With PBE, we obtain for CsCl-type TmAu (#221) a unit cell volume of 44.86 Å³, a number of atoms in the cell of 2 and a volume per atom of 22.43 Å³.
With r²SCAN, we obtain for AmO₂ (#136) a cell volume V of 89.63 Å³ and a number of formula units Z of 2.
With r²SCAN+U, we obtain for Fe₈(AsO₄)(PO₄)₇ (#1) a unit cell volume (48 atoms) of 765.6 Å³.
With SOGGA, we obtain for Ta₂NbW₅ (#65) a unit-cell volume of 518.1 Å³ and a number of atoms in the cell of 32.
Calculations on orthorhombic Ca₂Sn with r²SCAN yield a unit-cell volume (12 atoms) of 382.8 Å³.
Calculations on Ta2WCo2B4 (C2/m) with PBE yield a conventional cell volume of 368.3 Å³ and a number of atoms in the cell of 36.
Calculations on LaLuO2F2 (C2/c) with HSE06 yield a cell volume (Z = 4) of 362.6 Å³.
Calculations on BaGeSi (#198) with PBE yield a unit-cell volume (Z = 4) of 325.0 Å³.
Calculations on Zn₇CdS₄Se₃Te (#6) with PBE yield a cell volume of 372.0 Å³ and a number of formula units Z of 1.
With r²SCAN+rVV10, we obtain for K6PdTe2 (P-6) a volume of the conventional unit cell (Z = 1) of 342.1 Å³.
Calculations on ZnAlC (#216) with PBEsol yield a conventional cell volume (12 atoms) of 144.0 Å³.
Calculations on CaLaAu2 (Fm-3m) with mBEEF yield a cell volume V of 403.0 Å³ and a number of atoms in the cell of 16.
With r²SCAN, we obtain for CoZn (Pmma) a volume of the conventional unit cell of 48.04 Å³ and a number of atoms in the cell of 4.
With optB88-vdW, we obtain for LaScTa₂O₈ (#8) a cell volume of 321.7 Å³, a number of formula units Z of 2 and a volume per atom of 13.40 Å³.
With r²SCAN+rVV10, we obtain for BaSrHf₂Te₆ (#11) a unit-cell volume of 648.6 Å³ and a number of formula units Z of 2.
With r²SCAN+rVV10, we obtain for (AsCl₃)(AsOCl₃) (#2) a unit-cell volume of 463.9 Å³, a number of formula units Z of 2 and a volume per atom of 25.77 Å³.